{"formula": "Na2Cr2O7", "sg": "No. 2", "xc": "r²SCAN", "unit-cell volume (Z = 2) [Å³]": 312.6}
{"formula": "BaAgAs", "sg": "No. 194", "xc": "PBE+D3(BJ)", "unit-cell volume [Å³]": 163.2, "number of formula units Z": 2, "volume per atom [Å³]": 27.19}
{"formula": "Pt3Si", "sg": "No. 221", "xc": "GGA-PBEsol", "unit-cell volume [Å³]": 57.72, "number of formula units Z": 1}
{"formula": "ZrTi3Ni4In2Sb2", "sg": "No. 5", "xc": "GGA-PBEsol", "unit-cell volume [Å³]": 415.3, "number of formula units Z": 2, "volume per atom [Å³]": 17.30}